In3GaN4 (#38) was studied in PET-OMat-S (machine-learned potential), where its volume of the conventional unit cell equals 239.6 Å³ and its number of formula units Z equals 2.
Within r²SCAN, Fe5CoAl6 (P2/m) is found to have a unit-cell volume of 148.0 Å³ and a number of atoms in the cell of 12.
Within r²SCAN, TlLaCu2Cl6 (#148) is found to have a conventional cell volume (hexagonal axes, Z = 3) of 919.0 Å³ and a volume per atom of 30.63 Å³.
TlMgLaMoO6 (#216) was studied in PET-OMat-S+D3(BJ) (machine-learned potential), where its volume of the unit cell equals 504.9 Å³, its number of atoms in the cell equals 40 and its volume per atom equals 12.62 Å³.
Bi2Sb2TeSe5 (Pm) was studied in r²SCAN+rVV10, where its unit cell volume equals 291.5 Å³ and its number of atoms in the cell equals 10.
Mg2TiSiN4 (#31) was studied in HSE06, where its cell volume (Z = 2) equals 182.4 Å³.
Within HISS, HgPb3S2Te2 (#8) is found to have a volume of the conventional unit cell of 535.8 Å³, a number of formula units Z of 2 and a volume per atom of 33.49 Å³.
Within GGA-PBEsol, Pt3Au (#221) is found to have a unit cell volume (Z = 1) of 61.89 Å³.
Within GGA-PBEsol, Li2SnF6 (#162) is found to have a unit cell volume of 97.16 Å³, a number of formula units Z of 1 and a volume per atom of 10.80 Å³.
Cs3Co2O5 (#19) was studied in r²SCAN+U, where its volume of the conventional unit cell (Z = 4) equals 792.4 Å³ and its volume per atom equals 19.81 Å³.
MnCo2Al3 (#139) was studied in PET-OMat-S (machine-learned potential), where its unit cell volume equals 287.1 Å³, its number of formula units Z equals 4 and its volume per atom equals 11.96 Å³.
Ge2Te3 (P-31c) was studied in r²SCAN+rVV10, where its unit-cell volume equals 672.0 Å³ and its number of atoms in the cell equals 20.